PtGeO₄ (space group P2/m) was studied in hybrid HSE06, quasi-harmonic to first order, at constant pressure, with the electrons' part, if any, where its isobaric molar heat capacity at room temperature using the HSE06 hybrid functional equals 103.2 J/(mol K). Within hybrid HSE06, quasi-harmonic to first order, at constant pressure, with the electrons' part, if any, AlFeN₂ (space group P4̄m2) is found to have an isobaric molar heat capacity at room temperature using the HSE06 hybrid functional of 66.8 J/(mol K).